According to r²SCAN with spin–orbit coupling, Cr3MnNi12 (P4/mmm, tetragonal) has a spin-only saturation magnetization μ₀M_s of 0.95 T.
According to r²SCAN with spin–orbit coupling, C2Cr5 (C2/c, monoclinic) has a spin-only saturation magnetization μ₀M_s of 0.09 T.
According to r²SCAN with spin–orbit coupling, Co5Pd (C2/m, monoclinic) has a spin-only saturation magnetization μ₀M_s of 1.64 T.